Computed values

## monoclinic PtSi$_4$Zr$_4$ in C2/m
PBEsol results
mean density of states in a window of roughly ±0.2 eV centred on E$_F$: 0.515 states/eV per atom

## orthorhombic AgCu$_4$Ga$_2$LiS$_8$ in Amm2
PBEsol+DMFT results
largest lasting magnetic moment of any d shell in the paramagnetic regime: 0.034 μB
maximum instantaneous local moment of a d shell: 0.485 μB
quasi-particle mass in units of the bare band mass: 1.024

## Zn3SeS2 in Cc
AMSET without the carriers' screening of phonons (r2SCAN's bands fitted to HSE06's, with spin-orbit coupling) results
relative contribution of polar optical phonons to hole scattering in the pure crystal at 900 K: 94 %
AMSET p-type PF_best/PF_worst at 900 K and the optimal doping for the best axis: 1.3
maximum p-type power factor along the best axis at 900 K from AMSET: 17.1 μW/(cm K²)
AMSET electrical conductivity at 900 K for a hole concentration of 10¹⁹ cm⁻³: 9 S/cm
hole mobility at p = 10¹⁹ cm⁻³ and 900 K (AMSET): 6 cm² V⁻¹ s⁻¹

## orthorhombic Lu$_7$Pd$_6$ in Pmmm
a learned potential, harmonic, on a structure that the potential relaxed and DFT didn't results
lowest Γ-point optical phonon frequency from a machine-learned potential (negative if imaginary): -17 cm-1
highest zone-centre mode wavenumber from an ML force field neglecting LO/TO splitting: 142 cm-1
MLIP-predicted frequency of the softest cell-doubling mode (negative for an unstable mode): -17 cm-1
largest imaginary phonon frequency from a machine-learning potential (given as negative, 0 if none): -17 cm-1
phonon ω$_{max}$ (MLIP): 143 cm-1

## tetragonal AsCa$_2$Ge$_3$Pd$_4$ in P$\bar{4}$m2
r2SCAN results
remark: metallic, and in good metals electrons carry most of the heat
B/G: 5.69
speed of longitudinal sound waves: 4.17 km s⁻¹
shear wave velocity: 1.57 km s⁻¹
average acoustic velocity: 1.78 km s⁻¹
Debye temp.: 199 K
κ$_L$,min: 0.57 W/m-K

## tetragonal LuNbO$_4$ in P4/nbm
PBEsol results
total (electronic + ionic) dielectric constant: 25.1
observed: LuNbO4 (C2/c): static permittivity = 17.4 (ceramic, microwave frequency (GHz))

## C4H16Fe3N4Se4 in C2/c
r2SCAN+rVV10 results
hydrostatic pressure coefficient of the energy gap: -0.6 meV/GPa
calculated dE_g/d ln V: 0.01 eV
calculated a$_V$ (lowest direct gap): 0.01 eV
fractional change in magnetic moment per fractional change in volume: 0.17
bulk modulus B: 21.9 GPa

## tetragonal ordered AuCd$_{0.5}$Zn$_{0.5}$ in I4/mmm
PBEsol results
formation energy from the elements: -0.18 eV/atom

## tetragonal Na$_2$PRbS$_4$ in P$\bar{4}$2$_1$c
r2SCAN+rVV10 results
n-type DOS effective mass: 0.71 m_0
N$_c$ at 300 K: 1.5e+19 cm⁻³
energy distance from the lowest conduction band to the next: 0.97 eV
m$_h$*: 2.7 m_0
m*$_{DOS}$,h: 3.3 m_0
hole effective density of states (Nv) at 300 K: 1.5e+20 cm⁻³

## tetragonal Au$_2$BaGe$_2$ in I4/mmm
r2SCAN results
unscreened Drude plasma frequency ħω_p: 5.89 eV
minimum unscreened plasma energy over polarizations: 3.87 eV
lowest volume plasmon energy E$_p$: 11.57 eV
−ε$_1$/ε$_2$ at 633 nm: 0.74
solar absorptance of an opaque sample: 36 %

## monoclinic Ce$_2$Na$_3$Se$_6$Y in C2/m
r2SCAN+rVV10 results
n-type DOS effective mass: 3.0 m_0
N$_c$ at 300 K: 1.3e+20 cm⁻³
energy of the next same-spin conduction band above the lowest conduction band: 0.02 eV
m*$_{DOS}$,h: 34 m_0
hole effective density of states (Nv) at 300 K: 5e+21 cm⁻³
energy separation to the next valence band of the same spin: 1.53 eV

## tetragonal AgPt$_4$Zn$_5$ in P4/mmm
r2SCAN results
number of 5d electrons per platinum atom in filled states: 9.3
centroid of the occupied Pt 5d PDOS (E$_F$ = 0): -3.49 eV
number of 4d electrons per silver atom in filled states: 9.9
centroid of the occupied Ag 4d PDOS (E$_F$ = 0): -5.47 eV
number of 3d electrons per zinc atom in filled states: 10
centroid of the occupied Zn 3d PDOS (E$_F$ = 0): -7.56 eV

## TaNi3Ir4 in I4/mmm, (112) surface
r2SCAN results
work function: 4.82 eV

## Li2NiO3 in C2/m, at 600 K
r2SCAN+U results
3rd-order/2nd-order force ratio in percent for thermal displacements with classical statistics: 21
percent 4-phonon contribution to τ⁻¹ of heat-carrying phonons: 21
percentage contribution of tunneling to thermal conductivity: 15

## triclinic F$_{12}$Na$_6$V in P$\bar{1}$
r2SCAN results
avg. Bader charge (Na): 0.90 e
avg. Bader charge (V): 2.63 e
avg. Bader charge (F): -0.67 e

## Ba2RhIn in Cm
r2SCAN+rVV10 results
Drude plasma energy ħΩ_p: 2.83 eV
Fermi velocity v$_F$ (rms): 3.41 ×10⁵ m/s
ρ·λ: 24.2 ×10⁻¹⁶ Ω m²
minimum plasma frequency: 2.42 eV
ω$_p$,max: 3.36 eV
resistivity–mean free path product along the best axis: 18.5 ×10⁻¹⁶ Ω m²

## trigonal Ag$_6$Sr$_2$Zn in P$\bar{3}$m1
r2SCAN results
cell volume per atom: 22.1 A^3/atom

## HgCdTe$_2$ (100) (P$\bar{4}$m2) [zincblende (110)] on top of InGaP$_2$ (100) (P$\bar{4}$m2) [zincblende (110)], coincidence cell 2
r2SCAN+rVV10 results
work of separation W$_{sep}$: 0.595 J m-2
smallest cross-interface atomic separation: 2.40 Å
interfacial dipole shift: 0.220 eV

## monoclinic CoS$_2$ in C2/m
r2SCAN results
average Bader volume of Co: 9.2 Å³
average Bader volume of S: 16.8 Å³

## triclinic Cu$_3$O$_{16}$W$_4$Zn in P1
r2SCAN shifted to the HSE06 gap results
long-wavelength index of refraction: 2.21
ε$_∞$: 4.87
index of refraction n for 589 nm light: 2.27
optical anisotropy Δn in the long-wavelength limit: 0.219
birefringence value (Δn) at λ = 589 nm: 0.256
Abbe number (ν$_d$): 24

## trigonal As$_2$Pd$_2$Y in P$\bar{3}$m1, constrained to the YCu$_2$As$_2$ lattice
PBEsol+DMFT results
calculated band gap: 0.00 eV

## tetragonal ordered Hf$_{0.5}$Ti$_{0.5}$FeIrAl in P$\bar{4}$m2, 193Ir Mössbauer spectroscopy
r2SCAN results
Ir Mössbauer isomer shift with respect to iridium metal: 0.93 mm/s

## monoclinic La$_6$S$_3$Sb$_2$Si in C2/m
r2SCAN+rVV10 results
unscreened Drude plasma frequency ħω_p: 3.29 eV
minimum unscreened plasma energy over polarizations: 3.11 eV
lowest volume plasmon energy E$_p$: 11.52 eV
solar absorptance of an opaque sample: 65 %
luminous transmittance of a 10 nm thick film: 49 %
hyperbolic bandwidth: 0.00 eV

## Zr5Pb2B8 in P-6m2
r2SCAN results
formation energy from the elements: -0.85 eV/atom